Within the study of a defect in HSE06 (with r²SCAN+rVV10's lattice and size correction), an antimony-on-tellurium substitution (Sb_Te) in zinc-blende beryllium telluride is found to have a HSE06 acceptor ionisation energy of the defect, measured from the top of the valence band of 0.50 eV and a min(E_T − E_V, E_C − E_T) for the deepest defect level in HSE06 of 0.50 eV. Within r2SCAN, BaNi3Au2 in P6/mmm is found to have a g(E_F) of 0.70 per eV per atom.